Simulation summary

hexagonal Na3Sb (space group P63/mmc) by PBEsol => unit cell volume (8 atoms) 230.3 Å³, volume per atom 28.79 Å³
Sn3SeSTe (space group C2/c) by SevenNet-0 (machine-learned potential) => cell volume 683.3 Å³, number of formula units Z 4
BiAlS (space group Cmc2$_1$) by MACE-MPA-0 (machine-learned potential) => volume of the unit cell (Z = 4) 336.4 Å³
ZrSrRb$_2$Se$_4$ (space group P2/m) by r2SCAN+rVV10 => unit cell volume (Z = 1) 244.6 Å³, volume per atom 30.57 Å³
pyrite-type CuS$_2$ by PBEsol => unit-cell volume 186.1 Å³, number of atoms in the cell 12
FeMoSi (space group F$\bar{4}$3m) by r2SCAN => unit-cell volume 166.6 Å³, number of atoms in the cell 12
Zr$_6$Sc$_3$C$_8$ (space group P1) by r2SCAN => unit cell volume (17 atoms) 236.6 Å³, volume per atom 13.92 Å³
Mg2ZnO3 (space group Immm) by HSEsol => volume of the unit cell 110.6 Å³, number of formula units Z 2, volume per atom 9.220 Å³
AgZrGe$_2$ (space group P4/nmm) by BLYP => conventional cell volume (Z = 2) 157.2 Å³
BeY$_2$Te$_4$ (space group Pnma) by r2SCAN+rVV10 => cell volume (28 atoms) 898.5 Å³
Na$_2$GeS$_3$ (space group P2$_1$/c) by r2SCAN+rVV10 => unit cell volume (Z = 4) 546.7 Å³
In3Ga2Sb5 (space group R3m) by PBEsol => unit cell volume (hexagonal axes) 966.8 Å³, number of formula units Z 3
delta-CuTi by OFR2 => volume of the unit cell (Z = 1) 27.61 Å³
Rh2AgGe (space group Fm-3m) by HSE06 => unit cell volume (16 atoms) 229.9 Å³
Sn$_4$AgAuPd$_4$ (space group Pm) by SevenNet-l3i5 (machine-learned potential) => cell volume (Z = 1) 201.4 Å³
Na3ScCl6 (space group P4_2/mmc) by r2SCAN+rVV10 => unit cell volume (Z = 2) 470.2 Å³, volume per atom 23.51 Å³
CuAgAu$_2$ (space group Immm) by BEEF-vdW => volume of the unit cell (8 atoms) 136.8 Å³, volume per atom 17.10 Å³
Sn$_2$ZnCdO$_6$ (space group R3) by PBEsol => conventional cell volume (hexagonal axes) 366.1 Å³, number of atoms in the cell 30
LaBaTlSi$_3$O$_9$ (space group P$\bar{1}$) by r2SCAN => cell volume (Z = 2) 460.5 Å³
HfPbO$_3$ (space group R3m) by LDA => unit cell volume (hexagonal axes, 15 atoms) 204.4 Å³, volume per atom 13.63 Å³
Ti$_3$HfSi$_4$ (space group Pmmn) by PBEsol => volume of the unit cell 241.0 Å³, number of formula units Z 2
In$_2$MgSeSTe$_2$ (space group Pc) by MACE-MPA-0+D3(BJ) (machine-learned potential) => cell volume V 429.7 Å³, number of formula units Z 2
Ta$_2$La$_2$C$_3$ (space group C2/m) by r2SCAN => volume of the conventional unit cell 246.6 Å³, number of formula units Z 2
Cs2VF4 (space group I4/mmm) by r2SCAN => volume of the unit cell (14 atoms) 267.1 Å³, volume per atom 19.08 Å³